* Li2Ba2TcO6 (R-3m): r2SCAN convex hull distance ΔE_hull 51 meV per atom, atomisation energy per atom 5.09 eV per atom, total density of states (TDOS) at EF 0.21 per eV per atom, Sommerfeld constant without mass enhancement 5.4 mJ/(mol K²), ρ 5.54 g cm⁻³
* MgPd₅Si (P4/mmm): r2SCAN convex hull distance ΔE_hull 0.0 meV per atom, atomisation energy per atom 4.44 eV per atom, total density of states (TDOS) at EF 0.31 per eV per atom, Sommerfeld constant without mass enhancement 5.18 mJ/(mol K²), ρ 9.09 g cm⁻³
* Sc4Pt2Zn (R-3m): r2SCAN convex hull distance ΔE_hull 31 meV per atom, atomisation energy per atom 5.06 eV per atom, total density of states (TDOS) at EF 0.57 per eV per atom, Sommerfeld constant without mass enhancement 9.45 mJ/(mol K²), ρ 7.67 g cm⁻³, ΔEf with SOC -0.930 eV per atom
* HfCo2B2 (I4/mmm): r2SCAN convex hull distance ΔE_hull 14 meV per atom, atomisation energy per atom 6.27 eV per atom, total density of states (TDOS) at EF 0.32 per eV per atom, Sommerfeld constant without mass enhancement 3.80 mJ/(mol K²), ρ 10.56 g cm⁻³, ΔEf with SOC -0.630 eV per atom
* Y5Ag4In (P4/mmm): r2SCAN convex hull distance ΔE_hull 7 meV per atom, atomisation energy per atom 3.83 eV per atom, total density of states (TDOS) at EF 0.67 per eV per atom, Sommerfeld constant without mass enhancement 15.9 mJ/(mol K²), ρ 6.75 g cm⁻³
* CaPdAuSn (F-43m): r2SCAN convex hull distance ΔE_hull 119 meV per atom, atomisation energy per atom 3.84 eV per atom, total density of states (TDOS) at EF 0.38 per eV per atom, Sommerfeld constant without mass enhancement 3.60 mJ/(mol K²), ρ 9.51 g cm⁻³, ΔEf with SOC -0.618 eV per atom
* Y₃Sc₄Se₈ (C2/m): r2SCAN convex hull distance ΔE_hull 28 meV per atom, atomisation energy per atom 5.22 eV per atom, total density of states (TDOS) at EF 0.47 per eV per atom, Sommerfeld constant without mass enhancement 16.7 mJ/(mol K²), ρ 5.12 g cm⁻³
* Mg₄Pd₂Pt (R-3m): r2SCAN convex hull distance ΔE_hull 80 meV per atom, atomisation energy per atom 3.61 eV per atom, total density of states (TDOS) at EF 0.37 per eV per atom, Sommerfeld constant without mass enhancement 6.09 mJ/(mol K²), ρ 6.81 g cm⁻³, ΔEf with SOC -0.632 eV per atom
* ScPd₂Al₄ (Pnma): r2SCAN convex hull distance ΔE_hull 45 meV per atom, atomisation energy per atom 4.54 eV per atom, total density of states (TDOS) at EF 0.40 per eV per atom, Sommerfeld constant without mass enhancement 6.51 mJ/(mol K²), ρ 5.24 g cm⁻³
* Ca₈Bi₅P (I-4): r²SCAN+rVV10 convex hull distance ΔE_hull 35 meV per atom, atomisation energy per atom 3.49 eV per atom, total density of states (TDOS) at EF 0.60 per eV per atom, Sommerfeld constant without mass enhancement 19.9 mJ/(mol K²), ρ 5.50 g cm⁻³, ΔEf with SOC -1.071 eV per atom
* Y₂AgZn₄Ga₃ (P-4m2): r2SCAN convex hull distance ΔE_hull 33 meV per atom, atomisation energy per atom 3.00 eV per atom, total density of states (TDOS) at EF 0.30 per eV per atom, Sommerfeld constant without mass enhancement 7.1 mJ/(mol K²), ρ 6.88 g cm⁻³
* MgAg3Au2 (Cmmm): r2SCAN convex hull distance ΔE_hull 35 meV per atom, atomisation energy per atom 3.07 eV per atom, total density of states (TDOS) at EF 0.26 per eV per atom, Sommerfeld constant without mass enhancement 3.72 mJ/(mol K²), ρ 11.83 g cm⁻³, ΔEf with SOC -0.207 eV per atom
* Y₂Pt₂Ga₃ (C2/m): r2SCAN convex hull distance ΔE_hull 93 meV per atom, atomisation energy per atom 5.02 eV per atom, total density of states (TDOS) at EF 0.56 per eV per atom, Sommerfeld constant without mass enhancement 9.24 mJ/(mol K²), ρ 9.72 g cm⁻³, ΔEf with SOC -0.992 eV per atom
* Ba₆PdP₂N (P2₁/c): r²SCAN+rVV10 convex hull distance ΔE_hull 65 meV per atom, atomisation energy per atom 3.84 eV per atom, total density of states (TDOS) at EF 0.09 per eV per atom, Sommerfeld constant without mass enhancement 2.1 mJ/(mol K²), ρ 5.01 g cm⁻³
* Zr4NS5 (C2/m): r2SCAN convex hull distance ΔE_hull 101 meV per atom, atomisation energy per atom 6.03 eV per atom, total density of states (TDOS) at EF 0.25 per eV per atom, Sommerfeld constant without mass enhancement 6.0 mJ/(mol K²), ρ 4.69 g cm⁻³
* CrNi₂Pd₆ (C2/m): r2SCAN convex hull distance ΔE_hull 52 meV per atom, atomisation energy per atom 4.18 eV per atom, total density of states (TDOS) at EF 0.92 per eV per atom, Sommerfeld constant without mass enhancement 19.62 mJ/(mol K²), ρ 10.6 g cm⁻³
* V₆MoRh₅ (P2/m): r2SCAN convex hull distance ΔE_hull 77 meV per atom, atomisation energy per atom 5.39 eV per atom, total density of states (TDOS) at EF 0.74 per eV per atom, Sommerfeld constant without mass enhancement 20.8 mJ/(mol K²), ρ 9.26 g cm⁻³
* ScIr₄Ga₃ (P4/mmm): r2SCAN convex hull distance ΔE_hull 0.0 meV per atom, atomisation energy per atom 5.81 eV per atom, total density of states (TDOS) at EF 0.22 per eV per atom, Sommerfeld constant without mass enhancement 4.16 mJ/(mol K²), ρ 14.71 g cm⁻³, ΔEf with SOC -0.648 eV per atom
* Pd₃S₈ (R-3): r2SCAN convex hull distance ΔE_hull 57 meV per atom, atomisation energy per atom 3.49 eV per atom, total density of states (TDOS) at EF 0.39 per eV per atom, Sommerfeld constant without mass enhancement 10.1 mJ/(mol K²), ρ 4.74 g cm⁻³
* Y₃Ru₂Sn₃ (C2/m): r2SCAN convex hull distance ΔE_hull 115 meV per atom, atomisation energy per atom 4.91 eV per atom, total density of states (TDOS) at EF 0.50 per eV per atom, Sommerfeld constant without mass enhancement 9.36 mJ/(mol K²), ρ 7.21 g cm⁻³, ΔEf with SOC -0.566 eV per atom
* Li4Ca3Cr2N6 (C2/m): r2SCAN convex hull distance ΔE_hull 3 meV per atom, atomisation energy per atom 4.15 eV per atom, total density of states (TDOS) at EF 0.06 per eV per atom, Sommerfeld constant without mass enhancement 2.2 mJ/(mol K²), ρ 3.23 g cm⁻³
* Hf3Pd (P4/mmm): r2SCAN convex hull distance ΔE_hull 42 meV per atom, atomisation energy per atom 6.14 eV per atom, total density of states (TDOS) at EF 0.87 per eV per atom, Sommerfeld constant without mass enhancement 8.20 mJ/(mol K²), ρ 13.37 g cm⁻³, ΔEf with SOC -0.344 eV per atom
* CrFeNi₆ (P4/mmm): r2SCAN convex hull distance ΔE_hull 21 meV per atom, atomisation energy per atom 4.55 eV per atom, total density of states (TDOS) at EF 0.81 per eV per atom, Sommerfeld constant without mass enhancement 15.20 mJ/(mol K²), ρ 8.69 g cm⁻³
* La₂Zn₃Ga₅ (Ibam): r2SCAN convex hull distance ΔE_hull 0.0 meV per atom, atomisation energy per atom 3.24 eV per atom, total density of states (TDOS) at EF 0.24 per eV per atom, Sommerfeld constant without mass enhancement 5.7 mJ/(mol K²), ρ 6.96 g cm⁻³
* Ti₅Ru₄In (P4/mmm): r2SCAN convex hull distance ΔE_hull 43 meV per atom, atomisation energy per atom 5.78 eV per atom, total density of states (TDOS) at EF 0.26 per eV per atom, Sommerfeld constant without mass enhancement 6.1 mJ/(mol K²), ρ 8.23 g cm⁻³
* Ca₂MgIn (Fm-3m): r2SCAN convex hull distance ΔE_hull 4 meV per atom, atomisation energy per atom 2.44 eV per atom, total density of states (TDOS) at EF 0.46 per eV per atom, Sommerfeld constant without mass enhancement 4.36 mJ/(mol K²), ρ 3.14 g cm⁻³
* TiNbSi₂Sb₂ (P4mm): r2SCAN convex hull distance ΔE_hull 24 meV per atom, atomisation energy per atom 4.73 eV per atom, total density of states (TDOS) at EF 0.31 per eV per atom, Sommerfeld constant without mass enhancement 4.32 mJ/(mol K²), ρ 6.74 g cm⁻³, ΔEf with SOC -0.476 eV per atom
* Mg5Zr3 (Cmmm): r2SCAN convex hull distance ΔE_hull 81 meV per atom, atomisation energy per atom 3.14 eV per atom, total density of states (TDOS) at EF 0.66 per eV per atom, Sommerfeld constant without mass enhancement 12.40 mJ/(mol K²), ρ 3.64 g cm⁻³
* Au₃In₂Sb₂ (C2/m): r2SCAN convex hull distance ΔE_hull 10 meV per atom, atomisation energy per atom 3.05 eV per atom, total density of states (TDOS) at EF 0.37 per eV per atom, Sommerfeld constant without mass enhancement 6.09 mJ/(mol K²), ρ 10.49 g cm⁻³, ΔEf with SOC -0.185 eV per atom
* Sc₃Mg₃PdGe₂ (P-62m): r2SCAN convex hull distance ΔE_hull 0.0 meV per atom, atomisation energy per atom 3.95 eV per atom, total density of states (TDOS) at EF 0.25 per eV per atom, Sommerfeld constant without mass enhancement 5.22 mJ/(mol K²), ρ 4.41 g cm⁻³
* Ag₂CuBr₆ (P2₁/c): r²SCAN+rVV10 convex hull distance ΔE_hull 18 meV per atom, atomisation energy per atom 2.48 eV per atom, total density of states (TDOS) at EF 0.16 per eV per atom, Sommerfeld constant without mass enhancement 3.33 mJ/(mol K²), ρ 5.26 g cm⁻³
* CaAu₂Zn₄ (P4₂/mnm): r2SCAN convex hull distance ΔE_hull 0.0 meV per atom, atomisation energy per atom 2.56 eV per atom, total density of states (TDOS) at EF 0.30 per eV per atom, Sommerfeld constant without mass enhancement 4.97 mJ/(mol K²), ρ 9.27 g cm⁻³, ΔEf with SOC -0.452 eV per atom